Calculated properties

1. Sn2Mn5Si (space group Cmmm): BEEF-vdW (remark: doubtful: the average over energy may be far from the value at the Fermi level itself, and can even change the other way) density of states within about 0.4 eV of the Fermi level 0.950 states/eV per atom